Computed values

| Crystal | Symmetry | Method | Result |
|---|---|---|---|
| TiTeI | P63mc | r2SCAN+rVV10 | conventional cell volume (Z = 2) 174.8 Å³; volume per atom 29.14 Å³ |
| intermetallic CaCu4Pt | P-6m2, hexagonal | revPBE | unit cell volume (6 atoms) 98.51 Å³; volume per atom 16.42 Å³ |
| CdGa2SiP4 | I-42m | r²SCAN | conventional cell volume 332.0 Å³; number of atoms in the cell 16 |
| LiAg2Cl4 (lithium silver chloride) | Imma, orthorhombic | r²SCAN | conventional cell volume (Z = 4) 628.9 Å³ |
| Nb5SbO6 | I4/mmm | GGA-PBE | volume of the unit cell 325.3 Å³; number of atoms in the cell 24 |
| antifluorite Li2Te | - | MACE-MPA-0 (machine-learned potential) | unit cell volume 276.6 Å³; number of atoms in the cell 12; volume per atom 23.05 Å³ |
| CuAgAl2S2Te2 | P1, triclinic | GAM | volume of the unit cell 206.3 Å³; number of formula units Z 1 |
| intermetallic Zr2V2MnAl | Cmcm, orthorhombic | r²SCAN | unit cell volume (24 atoms) 413.3 Å³; volume per atom 17.22 Å³ |